DFT results

Calculations on intermetallic Ag₇Zn₅In in Imm2, No. 44 with DFT (r2SCAN) yield a maximum ρλ over the transport axes of 14.6 ×10⁻¹⁶ Ω m².

With DFT (r2SCAN), we obtain for the lanthanum palladium platinum silicide La₂Pd₄Pt₂Si in I4/mmm, No. 139 a maximum ρλ over the transport axes of 41.0 ×10⁻¹⁶ Ω m².

Calculations on Na3PoS2 in Ibam with r2SCAN+rVV10 yield a maximum ρλ over the transport axes of 249 ×10⁻¹⁶ Ω m².

With DFT (r2SCAN), we obtain for SrAu2In2 in P4/nmm a maximum ρλ over the transport axes of 32.4 ×10⁻¹⁶ Ω m².

Calculations on the yttrium gold germanide Y₃Au₄Ge₄ in Immm, No. 71 with DFT (r2SCAN) yield a maximum ρλ over the transport axes of 66.6 ×10⁻¹⁶ Ω m².

With DFT (r2SCAN), we obtain for intermetallic Mg₈PtAu₂ in C2/m, No. 12 a maximum ρλ over the transport axes of 15.7 ×10⁻¹⁶ Ω m².

Calculations on intermetallic Ti₂PdCu₃Al₂ in P4̄m2, No. 115 with DFT (r2SCAN) yield a maximum ρλ over the transport axes of 21.1 ×10⁻¹⁶ Ω m².

With DFT (r2SCAN), we obtain for intermetallic ScPd₆Pt in P4/mmm, No. 123 a maximum ρλ over the transport axes of 12.2 ×10⁻¹⁶ Ω m².

Calculations on the sodium americium sulfide Na₂AmS₃ in C2/m, No. 12 with DFT (r2SCAN) yield a maximum ρλ over the transport axes of 299 ×10⁻¹⁶ Ω m² and a degree of spin polarization of the current of 100 %.

With DFT (r2SCAN), we obtain for intermetallic La₁₂Zn₅Sn in Immm, No. 71 a maximum ρλ over the transport axes of 38.9 ×10⁻¹⁶ Ω m².

With DFT (r2SCAN), we obtain for intermetallic La₁₂Cu₅Bi in Immm, No. 71 a maximum ρλ over the transport axes of 37.5 ×10⁻¹⁶ Ω m².

With DFT (r2SCAN), we obtain for Sc₈AsP₃Te₃ in R3̄m, No. 166 a maximum ρλ over the transport axes of 71.7 ×10⁻¹⁶ Ω m².

With DFT (r2SCAN), we obtain for the lanthanum nickel germanide La₃NiGe₃ in C2/m, No. 12 a maximum ρλ over the transport axes of 42.2 ×10⁻¹⁶ Ω m² and a degree of spin polarization of the current of 21 %.

With DFT (r2SCAN), we obtain for intermetallic YPd₄Cu₃ in P4/mmm, No. 123 a maximum ρλ over the transport axes of 17.5 ×10⁻¹⁶ Ω m².

With DFT (r2SCAN), we obtain for intermetallic V₅Ga₃ in I4/mcm, No. 140 a maximum ρλ over the transport axes of 122 ×10⁻¹⁶ Ω m².

With r2SCAN+rVV10, we obtain for Rb3Mn2Se4 in C2/c a maximum ρλ over the transport axes of 485 ×10⁻¹⁶ Ω m².

With DFT (r2SCAN), we obtain for Y2PdAs2 in P63mc a maximum ρλ over the transport axes of 121 ×10⁻¹⁶ Ω m².

Calculations on the calcium palladium phosphide Ca₂Pd₃P₄ in I4/mmm, No. 139 with DFT (r2SCAN) yield a maximum ρλ over the transport axes of 113 ×10⁻¹⁶ Ω m².

With DFT (r2SCAN), we obtain for intermetallic La₃YIr₂ in C2/m, No. 12 a maximum ρλ over the transport axes of 38.8 ×10⁻¹⁶ Ω m² and a degree of spin polarization of the current of -2 %.

With DFT (r2SCAN), we obtain for intermetallic ZrPt₅Al in P4/mmm, No. 123 a maximum ρλ over the transport axes of 41.0 ×10⁻¹⁶ Ω m².

Calculations on intermetallic Mg₂Ag₅Zn₅ in C2/m, No. 12 with DFT (r2SCAN) yield a maximum ρλ over the transport axes of 13.4 ×10⁻¹⁶ Ω m².

Calculations on La2Au5Al3 in Ibam with DFT (r2SCAN) yield a maximum ρλ over the transport axes of 28.7 ×10⁻¹⁶ Ω m².

Calculations on intermetallic MgCuAl in Fmmm, No. 69 with DFT (r2SCAN) yield a maximum ρλ over the transport axes of 16.4 ×10⁻¹⁶ Ω m².

Calculations on intermetallic SrIrZnSn₂ in P4/nmm, No. 129 with DFT (r2SCAN) yield a maximum ρλ over the transport axes of 21.9 ×10⁻¹⁶ Ω m².

With r2SCAN+U+rVV10, we obtain for the potassium silver manganese bromide K₂AgMnBr₆ in P2₁/c, No. 14 a maximum ρλ over the transport axes of 109 ×10⁻¹⁶ Ω m² and a degree of spin polarization of the current of 100 %.

With DFT (r2SCAN), we obtain for Mg4RhCu3 in P4/mmm a maximum ρλ over the transport axes of 11.0 ×10⁻¹⁶ Ω m².

With DFT (r2SCAN), we obtain for intermetallic CoCu in R3̄m, No. 166 a maximum ρλ over the transport axes of 12.4 ×10⁻¹⁶ Ω m² and a degree of spin polarization of the current of 63 %.

With DFT (r2SCAN), we obtain for intermetallic BaRhIn₄ in Cmcm, No. 63 a maximum ρλ over the transport axes of 30.0 ×10⁻¹⁶ Ω m².

Calculations on the calcium cobalt germanide CaCo₂Ge₂ in I4/mmm, No. 139 with DFT (r2SCAN) yield a maximum ρλ over the transport axes of 21.8 ×10⁻¹⁶ Ω m².

Calculations on intermetallic CrNi₂Pt₃ in Cmmm, No. 65 with DFT (r2SCAN) yield a maximum ρλ over the transport axes of 24.2 ×10⁻¹⁶ Ω m² and a degree of spin polarization of the current of 7 %.

With DFT (r2SCAN), we obtain for the lanthanum palladium tin arsenide LaPd₂SnAs in P4/nmm, No. 129 a maximum ρλ over the transport axes of 47.1 ×10⁻¹⁶ Ω m².

With DFT (r2SCAN), we obtain for Sc₆Ge₂AsTe₃ in C2/m, No. 12 a maximum ρλ over the transport axes of 42.9 ×10⁻¹⁶ Ω m².